Simulation summary

Formula, Symmetry, Functional, Remark, Result
BiTe2S, Cmcm, r2SCAN+rVV10, -, magnetic moment 0.00 μB/formula unit
CsTaF6 (cesium tantalum fluoride), R-3, r2SCAN, -, net magnetic moment 0.00 μB/formula unit
NaBH4, Ama2, r2SCAN, -, magnetic moment 0.00 μB per formula unit
CaCu2Te2 (calcium copper telluride), P-3m1, r2SCAN+rVV10, -, net magnetic moment 0.00 μB per formula unit
BiAs, Fm-3m, r2SCAN+rVV10, -, total spin moment 0.00 μB/formula unit
Mo-Co-Cu compound Mo2Co3Cu, R-3m, AM05, another spin order may be lower, magnetic moment 1.81 μB per formula unit
Hf-Mo-Co compound Hf5MoCo4, P4/mmm, v2-sregTM, another spin order may be lower, net moment per formula unit 3.28 μB
Tl3NbO4 (thallium niobium oxide), Imm2, HSE06, -, net magnetic moment 0.00 μB per formula unit
PtNi4, I4/m, rMS-RPBEl, -, magnetic moment 3.34 μB/formula unit
ZnMn4S5 (zinc manganese sulfide), I-4m2, r2SCAN, -, magnetic moment per formula unit 0.00 μB
Fe6GeGa, P-6m2, r2SCAN, -, net magnetic moment per formula unit 14.34 μB
GdScO2 (gadolinium scandium oxide), R-3m, r2SCAN, other calculations of this phase find no net moment, magnetic moment per formula unit 7.00 μB
Ti-V-Rh-Ga compound TiVRhGa, F-43m, r2SCAN, -, total spin moment per formula unit 3.0 μB
colquiriite-type LiCaFeF6, -, PBE+U, other calculations of this phase find no net moment, net moment per formula unit 5.00 μB
Ca-Mg-Bi compound CaMg2Bi2, P-3m1, r2SCAN+rVV10, -, total magnetic moment 0.00 μB per formula unit
Sc5Ag3, P4/mmm, r2SCAN, the magnetic order is undecided, magnetic moment per formula unit 0.00 μB
TiP (titanium phosphide), P-6m2, LDA (VWN), -, magnetic moment per formula unit 0.32 μB
AgMnO2 (silver manganese oxide), P63/mmc, HSE03, another spin order may be lower, total magnetic moment 4.0 μB per formula unit
ZnMn3(P2O7)2, P21/c, r2SCAN+U, -, net magnetic moment 5.00 μB per formula unit
Ag2Fe3O2F7, Ima2, r2SCAN+U, -, total magnetic moment 0.00 μB/formula unit
Li5NbO4 (lithium niobium oxide), P1, r2SCAN, -, net magnetic moment per formula unit 0.00 μB
Mn2Ni4HgGe (manganese nickel mercury germanide), R-3m, PBE, another spin order may be lower, total spin moment per formula unit 8.28 μB
Ni-Co-Ga compound Ni3Co4Ga, P4/mmm, mBEEF, another spin order may be lower, net moment 8.96 μB/formula unit
BaIn3Ta4O12, R-3m, r2SCAN, -, magnetic moment 0.00 μB per formula unit
ScZrBBr2, R3m, rev-vdW-DF2, -, net magnetic moment 0.00 μB/formula unit
Li2TiS3, C2/m, PBE, -, net moment 0.00 μB/formula unit
MgAgAs-type TmAuSn, -, r2SCAN, other calculations of this phase find no net moment, total spin moment 1.69 μB per formula unit
MnO2 (manganese oxide), Pnnm, r2SCAN, -, magnetic moment 0.00 μB per formula unit
Sc2NiB6, P2/m, PBE, -, net magnetic moment 0.00 μB/formula unit
NaGdGe28Se6S24, P-1, r2SCAN, the magnetic order is undecided, net moment per formula unit 7.00 μB
Hf2H (hafnium hydride), P3m1, rev-vdW-DF2, -, magnetic moment 0.00 μB/formula unit
SnMoSe5 (tin molybdenum selenide), P3, r2SCAN+rVV10, -, net magnetic moment per formula unit 0.00 μB